Simulation summary

| crystal | functional | result |
|---|---|---|
| antiperovskite CuCo3N | PBEsol | elastic modulus C44 78.95 GPa; max. atomic spin moment m_s 1.263 μ_B; polycrystalline Poisson's ratio ν (Hill average) 0.306; v_L (polycrystal) 6.620 km s⁻¹; aggregate shear-wave velocity V_S 3.501 km s⁻¹; θ_D from the mean sound velocity 541.4 K |
| Zn0.4375Cd0.5625Se/Cd0.8125Mg0.1875S0.625Se0.375 heterojunction, pseudomorphic on InP(001) | HSE06 + spin-orbit coupling | conduction band offset (Cd0.8125Mg0.1875S0.625Se0.375 relative to Zn0.4375Cd0.5625Se) 0.0115 eV; valence band offset (Zn0.4375Cd0.5625Se relative to Cd0.8125Mg0.1875S0.625Se0.375) 0.408 eV; computed band gap E_g of Zn0.4375Cd0.5625Se 1.68 eV; computed band gap E_g of Cd0.8125Mg0.1875S0.625Se0.375 2.10 eV |